Calculated properties

With r2SCAN, we obtain for tetragonal SrRhIrSi2 in I-4m2 an E above hull of 0.0 meV/atom, an E_coh per atom of 5.72 eV atom⁻¹, a density of states at the Fermi level of 0.24 per eV per atom, a bare electronic specific heat coefficient γ of 2.85 mJ/(mol K²), a mass density of 8.14 g/cc and a formation energy per atom including spin-orbit coupling of -0.967 eV atom⁻¹.
With r2SCAN+rVV10, we obtain for monoclinic Rb2CrNpS4 in P2/m an E above hull of 78 meV/atom, an E_coh per atom of 4.33 eV atom⁻¹, a density of states at the Fermi level of 0.25 per eV per atom, a bare electronic specific heat coefficient γ of 4.80 mJ/(mol K²), a mass density of 4.88 g/cc and a formation energy per atom including spin-orbit coupling of -1.487 eV atom⁻¹.
With r2SCAN+rVV10, we obtain for rhombohedral NiPtTe2 in R3m an E above hull of 79 meV/atom, an E_coh per atom of 4.25 eV atom⁻¹, a density of states at the Fermi level of 0.48 per eV per atom, a bare electronic specific heat coefficient γ of 4.48 mJ/(mol K²), a mass density of 9.90 g/cc and a formation energy per atom including spin-orbit coupling of -0.225 eV atom⁻¹.
With r2SCAN, we obtain for rhombohedral ordered Zr0.75Ti0.25Zn2 in R3m an E above hull of 2 meV/atom, an E_coh per atom of 3.15 eV atom⁻¹, a density of states at the Fermi level of 0.43 per eV per atom, a bare electronic specific heat coefficient γ of 3.03 mJ/(mol K²) and a mass density of 7.24 g/cc.
Calculations on Y2RuAg in Fm-3m with r2SCAN yield an E above hull of 58 meV/atom, an E_coh per atom of 4.69 eV atom⁻¹, a density of states at the Fermi level of 0.54 per eV per atom, a bare electronic specific heat coefficient γ of 5.08 mJ/(mol K²) and a mass density of 7.51 g/cc.
With r2SCAN, we obtain for Mo6SbS8 in R-3 an E above hull of 88 meV/atom, an E_coh per atom of 4.70 eV atom⁻¹, a density of states at the Fermi level of 0.46 per eV per atom, a bare electronic specific heat coefficient γ of 16.1 mJ/(mol K²), a mass density of 5.72 g/cc and a formation energy per atom including spin-orbit coupling of -0.699 eV atom⁻¹.
With r2SCAN, we obtain for monoclinic Mn2PtAu4 in C2/m an E above hull of 60 meV/atom, an E_coh per atom of 3.99 eV atom⁻¹, a density of states at the Fermi level of 0.31 per eV per atom, a bare electronic specific heat coefficient γ of 5.04 mJ/(mol K²), a mass density of 15.76 g/cc and a formation energy per atom including spin-orbit coupling of -0.305 eV atom⁻¹.
Calculations on orthorhombic YSc5Au6 in Immm with r2SCAN yield an E above hull of 19 meV/atom, an E_coh per atom of 4.59 eV atom⁻¹, a density of states at the Fermi level of 0.63 per eV per atom, a bare electronic specific heat coefficient γ of 18.0 mJ/(mol K²), a mass density of 10.36 g/cc and a formation energy per atom including spin-orbit coupling of -0.890 eV atom⁻¹.
Calculations on orthorhombic YbNiIn4 in Cmcm with r2SCAN yield an E above hull of 5 meV/atom, an E_coh per atom of 3.11 eV atom⁻¹, a density of states at the Fermi level of 0.46 per eV per atom, a bare electronic specific heat coefficient γ of 6.54 mJ/(mol K²), a mass density of 8.73 g/cc and a formation energy per atom including spin-orbit coupling of -0.399 eV atom⁻¹.
With r2SCAN, we obtain for LuMo6Se8 Chevrel phase an E above hull of 33 meV/atom, an E_coh per atom of 4.69 eV atom⁻¹, a density of states at the Fermi level of 0.49 per eV per atom, a bare electronic specific heat coefficient γ of 17.2 mJ/(mol K²) and a mass density of 7.52 g/cc.
Calculations on orthorhombic Ta13Sn3 in Amm2 with r2SCAN yield an E above hull of 93 meV/atom, an E_coh per atom of 7.07 eV atom⁻¹, a density of states at the Fermi level of 0.71 per eV per atom, a bare electronic specific heat coefficient γ of 26.9 mJ/(mol K²), a mass density of 15.05 g/cc and a formation energy per atom including spin-orbit coupling of -0.006 eV atom⁻¹.
Calculations on trigonal ordered Hf1.5Zr0.5CTe in P3m1 with r2SCAN yield an E above hull of 52 meV/atom, an E_coh per atom of 6.54 eV atom⁻¹, a density of states at the Fermi level of 0.19 per eV per atom, a bare electronic specific heat coefficient γ of 1.76 mJ/(mol K²), a mass density of 10.61 g/cc and a formation energy per atom including spin-orbit coupling of -0.964 eV atom⁻¹.
Calculations on tetragonal LaPd2Sb2 in I4/mmm with r2SCAN yield an E above hull of 39 meV/atom, an E_coh per atom of 4.36 eV atom⁻¹, a density of states at the Fermi level of 0.31 per eV per atom, a bare electronic specific heat coefficient γ of 3.70 mJ/(mol K²), a mass density of 8.56 g/cc and a formation energy per atom including spin-orbit coupling of -0.910 eV atom⁻¹. Measurements on LaPd2Sb2 (CaBe2Ge2 type, P4/nmm) find a Sommerfeld coefficient of 6.9 mJ/(mol K²) (polycrystal, specific heat).
With r2SCAN, we obtain for hexagonal Ca3NiIn3Ge2 in P-62m an E above hull of 48 meV/atom, an E_coh per atom of 3.45 eV atom⁻¹, a density of states at the Fermi level of 0.25 per eV per atom, a bare electronic specific heat coefficient γ of 5.31 mJ/(mol K²) and a mass density of 5.52 g/cc.
Calculations on monoclinic NiMnI6 in C2/m with r2SCAN+U+rVV10 yield an E above hull of 149 meV/atom, a density of states at the Fermi level of 0.51 per eV per atom, a bare electronic specific heat coefficient γ of 9.60 mJ/(mol K²), a mass density of 5.43 g/cc and a formation energy per atom including spin-orbit coupling of -0.283 eV atom⁻¹.
Calculations on Ti4GeC2P in P-6m2 with r2SCAN yield an E above hull of 32 meV/atom, an E_coh per atom of 6.16 eV atom⁻¹, a density of states at the Fermi level of 0.35 per eV per atom, a bare electronic specific heat coefficient γ of 6.56 mJ/(mol K²) and a mass density of 5.11 g/cc.